Calculated properties

[r2SCAN+DMFT at 600 K with a fixed double counting] Ca-Sc-Fe-Al compound Ca₂Sc₂FeAl₃ in P4/mmm, double counting: fixed, bands: r2scan, kelvin: 600: magnetic ions' share of the states at the poorer edge of the gap by DMFT, taken as 0 if there is no gap or a wide band sets it = 0.00 %, mean lasting moment of the Fe atoms by DMFT = 2.26 μB
[r2SCAN+rVV10] BaInAlTe4 in P4/nbm, at 300 K: frequency below which heat is carried in 100 nm grains (50%) = 35 cm-1, frequency below which heat is carried in 100 nm grains (90%) = 81 cm-1
[DFT-r2SCAN] Au-In-Sn compound Au₂InSn in Pmmn: elastic constant (C11) = 108 GPa, elastic constant (C12) = 67.8 GPa, elastic constant (C13) = 81.7 GPa, elastic constant (C22) = 150 GPa, elastic constant (C23) = 65.6 GPa, elastic constant (C33) = 105 GPa
[DFT-PBEsol] tantalum diarsenide in P6₄22: lowest optical phonon at the zone centre (negative if imaginary) = 63.69 cm⁻¹